Simulation summary

Tl2SbF5 [Cmcm] by r2SCAN+rVV10 → calculated spin-orbit-corrected direct band-gap energy 3.61 eV
TlCdRhCl6 [P312], (10-10) in-plane biaxial strain of -1% by r²SCAN → calculated E_gap 1.92 eV